DFT results

r2SCAN+rVV10 predicts that Ni2HfZrS6 (space group R3) has an atomic volume of 18.8 Å³ per atom.